Calculated properties

PBEsol gives the (101) surface of Ti5ZnSb2 in I4/mcm (6.9 Å film) a density of states within about 0.2 eV of the Fermi level of 1.260 states/eV per atom.
r2SCAN gives CsBaHg$_{4}$ in #191 a resistivity times mean free path along worst axis of 73.1 ×10⁻¹⁶ Ω m².
r2SCAN+SOC predicts that CuAl(SO$_{4}$)$_{2}$ in #12 has a valence spin splitting of 0.00 meV, a valence spin splitting coefficient α of 0.00 eV Å, a conduction spin splitting of 0.00 meV and a conduction spin splitting coefficient α of 0.00 eV Å.
r2SCAN+D3(BJ) predicts that HfZr3Se6Te2 in P3m1 (at 3 GPa) has a density of states within about 0.4 eV of the Fermi level of 0.194 states/eV per atom.
r2SCAN gives Y$_{5}$Sc$_{3}$S$_{8}$ in #166 a states at the Fermi level of 0.51 per eV per atom.
r2SCAN+SOC gives the FrLuS$_{2}$(11-20) surface in #166 (t$_{film}$ = 9.9 Å) a surface energy of 0.55 J/m2.
r2SCAN shifted to the HSE06 gap gives Cd$_{2}$PCl$_{2}$ in #14 a refractive index at long wavelengths of 2.25, an electronic permittivity of 5.04, a refractive index at 589 nm of 2.37, a birefringence at long wavelengths of 0.027, a birefringence at 589 nm of 0.011 and an onset of direct absorption at 1 per μm of 3.15 eV.
r2SCAN+U predicts that Ag2Co3(P2O7)2 in P-1 has an elastic constant (C11) of 157 GPa, an elastic constant (C12) of 81.4 GPa, an elastic constant (C13) of 76.3 GPa, an elastic constant (C22) of 188 GPa, an elastic constant (C23) of 79.3 GPa and an elastic constant (C33) of 132 GPa.
r2SCAN gives Fe$_{65}$P$_{18}$Zr$_{12}$Co$_{5}$ metallic glass (remark: a learned potential made the glass; this method failed its lab check) a vibrational thermal conductivity at 300 K of 0.73 W/(m K).
r2SCAN gives NbCoP in #62 a shear modulus of 131 GPa, a Young's modulus of 333 GPa, a Poisson ratio of 0.28, a density of 7.99 g/cm³, a hydrostatic bulk modulus of 247 GPa and a universal anisotropy index of 0.13.
r2SCAN+SOC predicts that CaCoN in #123 has a magnetic anisotropy constant of -1.35 MJ/m³ and a magnetic anisotropy energy of -0.38 meV per magnetic atom.
r2SCAN predicts that MgHgSi$_{2}$As$_{4}$ in #82 (remark: signs depend on the cell's orientation) has a piezoelectric strain coefficient (d14) of 3.4 pC/N, a piezoelectric strain coefficient (d15) of 0.6 pC/N, a piezoelectric strain coefficient (d31) of 1.4 pC/N and a piezoelectric strain coefficient (d36) of -2.5 pC/N.
r2SCAN+U predicts that ZnMnSnF$_{6}$ in #163 has a volume of 14.5 Å³/atom.
HSE06 gives Cs2CuMnCl6 in P4/nmm a sizes of the largest moments within atomic spheres (Mn) of 4.34 μB and a sizes of the largest moments within atomic spheres (Cu) of 0.60 μB.
HSE06 gives PbSn$_{2}$GeTe$_{4}$ in #8 a computed least direct gap of 0.51 eV.
r2SCAN predicts that Li$_{6}$Pb$_{2}$O$_{7}$ in #2 has a volume of 11.4 Å³/atom.
r2SCAN predicts that ReTeS in #216 (300 K) has a cubic forces at classical thermal displacements percent of harmonic of 12, a four phonon percent of heat carrying phonons scattering of 2 and a tunnelling percent of conductivity of 1.
r2SCAN gives Rh$_{2}$HfGa in #225 a mean Bader basin volume (Rh) of 18.2 Å³, a mean Bader basin volume (Hf) of 12.1 Å³ and a mean Bader basin volume (Ga) of 12.9 Å³.
r2SCAN+rVV10 predicts that Pb$_{2}$SbAt in #166 has a mean Bader basin volume (Pb) of 30.0 Å³, a mean Bader basin volume (Sb) of 38.0 Å³ and a mean Bader basin volume (At) of 47.7 Å³.
r2SCAN gives La$_{2}$Ru$_{2}$Ga$_{3}$ in #2 a plasma frequency of 3.09 eV, a rms Fermi velocity of 3.94 ×10⁵ m/s, a resistivity times mean free path of 22.5 ×10⁻¹⁶ Ω m², a lowest plasma frequency of 2.60 eV, a highest plasma frequency of 3.56 eV and a resistivity times mean free path along best axis of 18.0 ×10⁻¹⁶ Ω m².
M06-SX gives Y2CoCuO6 in R-3 a net magnetic moment of 0.20 μB/atom.
r2SCAN+U+rVV10 gives KFe$_{2}$PdBr$_{8}$ in #8 an effective density of valence states at 300 K of 1.1e+20 per cm³, a distance to the next valence band of its spin of 0.21 eV and a distance to the valence top of the other spin of 0.55 eV.
r2SCAN predicts that Sr2Ir4Ge3As in P-4m2 has an interband ε2 (3 eV) of 9.4 and an interband ε2 (5 eV) of 5.7.
r2SCAN predicts that BaNiSi$_{3}$ in #107 has a quadrupole coupling size (Ni) of 4.22 MHz and a highest NQR line (Ni) of 2.11 MHz.
HSE06 predicts that LaYO$_{2}$Te in #107 ((001)-plane biaxial strain: -0.8%) has a lattice constant a of 3.980 Å, a lattice constant c of 12.90 Å, a density of 6.295 g/cm³, a mean distance to the nearest neighbour of 2.514 Å, a shortest distance from Te to its first shell of neighbours of 3.483 Å and a longest distance from Te to its first shell of neighbours of 4.399 Å.
r2SCAN gives Sr2CaAl2P4 in C2/m an electron Frohlich coupling of 0.839, an electron polaron binding of 29 meV, an electron polaron mass of 0.39 m_e, a hole Frohlich coupling of 1.07, a hole polaron binding of 37 meV and a hole polaron mass of 0.76 m_e.
r2SCAN+SOC predicts that RbVBr$_{3}$ in #165 has a magnetic anisotropy constant of -0.095 MJ/m³ and a magnetic anisotropy energy of -0.088 meV per magnetic atom.
r2SCAN predicts that LaIr$_{2}$SnP in #129 has a nearest neighbours (Ir–P) of 2.40 Å, a nearest neighbours (Ir–Sn) of 2.63 Å and a nearest neighbours (La–P) of 3.17 Å.
r2SCAN predicts that the LaMo$_{6}$Se$_{4}$S$_{4}$(101) surface in #1 (top layer S, then Se and Mo and, on the other side, top layer Se, then S) has a mean surface energy of 0.57 J/m² and a mean tensile surface stress averaged over directions of 0.6 N/m.
r2SCAN with HSE06 band edges gives a chlorine antisite on the oxygen site in ErBi$_{2}$O$_{4}$Cl in #123 (in the growth regime where the defect forms most readily) (remark: further charges may be stable) a formation energy with Fermi level at valence band top (charge 0) of 2.47 eV.
r2SCAN predicts that a small hole polaron in zircon (ZrSiO$_{4}$) has a trapping energy of 0.32 eV, a level above valence band of 1.27 eV, a distortion energy of 0.95 eV and a hopping barrier of 0.12 eV.
r2SCAN+rVV10 predicts that an In$_{2}$Ge$_{2}$O$_{7}$(110) (C2/m)/InPO$_{4}$(112) (Cmcm) junction has a work of separation of 1.55 J/m², a shortest distance across of 2.06 Å and an interface dipole of -0.62 eV.